Ti$_{3}$VC$_{3}$ (titanium vanadium carbide) (space group Cmcm)
functional: SOGGA
D(E) averaged from about 0.4 eV below to about 0.4 eV above E$_{F}$: 0.450 states/eV per atom

Sr$_{8}$Ca intermetallic (space group I4/mmm)
functional: r²SCAN
net magnetic moment μ: 0.16 μ_B/atom

Pb$_{2}$ZrTiO$_{6}$ (lead zirconium titanium oxide) (space group R3m), As on the Ti site
functional: HSE
transition level ε(+/-) measured from the VBM: 2.52 eV
transition level ε(+/-) measured down from the CBM: 1.38 eV

Ta$_{0.75}$Ti$_{0.25}$Fe$_{2}$ (space group P6$_{3}$/mmc), substitutionally disordered alloy
functional: r²SCAN
mean atomic volume: 13.4 A^3/atom

RbBiCr$_{4}$O$_{14}$ (rubidium bismuth chromium oxide) (space group P2$_{1}$/c), missing Rb atom
functional: r2SCAN with HSE06 band edges
remark: further charges may be stable
transition level ε(+/-) measured from the VBM: 0.86 eV
transition level ε(+/-) measured down from the CBM: 2.57 eV

B3 MgTe
functional: PET-OMAD-S (machine-learned potential)
lattice thermal conductivity at 300 K, averaged over x, y and z: 10.03 W/m-K
orientation-averaged phonon thermal conductivity at 300 K for isotopically pure material: 10.35 W/m-K

In4SnO8 (space group C2/m)
functional: GGA-PBEsol
mean atomic volume: 14.3 A^3/atom

Gd3MnAlS7 (space group P63)
functional: r²SCAN
Gd 5d orbital occupancy per atom: 1.8
Gd 4f orbital occupancy per atom: 7.1
barycentre of the filled part of the Gd 4f band referenced to the valence band edge E$_{v}$: -5.04 eV
Mn 3d orbital occupancy per atom: 5.3
barycentre of the filled part of the Mn 3d band referenced to the valence band edge E$_{v}$: -2.68 eV
Al 3p orbital occupancy per atom: 1.6

RbBiIn$_{2}$I$_{6}$ (rubidium bismuth indium iodide) (space group R3)
functional: r2SCAN+rVV10
E$_{hull}$: 92 meV atom⁻¹
atomization energy per atom: 2.43 eV atom⁻¹
crystal density: 4.62 g cm⁻³
formation enthalpy with spin-orbit coupling: -0.655 eV atom⁻¹

CaIn$_{2}$Bi$_{2}$ intermetallic (space group I4/mmm)
functional: r2SCAN+rVV10
bare conduction-electron plasma energy E$_{p}$: 5.61 eV
minimum principal-axis bare plasma energy ħω_p,min: 5.10 eV
lowest volume plasmon energy E$_{p}$: 12.73 eV
−ε$_{1}$/ε$_{2}$ at 633 nm: 0.53
solar absorptivity of the opaque material: 37 %
luminous transmittance T$_{lum}$ for a 10 nm thin film: 24 %

RhPb (space group P6/mmm)
functional: r²SCAN
K$_{0}$: 125 GPa

V$_{3}$C (vanadium carbide) (space group Pnma)
functional: r²SCAN
resistivity × MFP, worst axis: 24.2 ×10⁻¹⁶ Ω m²